First-principles data

1. rhombohedral TlSO3Cl (space group R-3m): HSE06 calculated lowest direct bandgap 5.07 eV, calculated band gap including spin-orbit coupling 4.87 eV, calculated min. direct gap (incl. SOC) 4.94 eV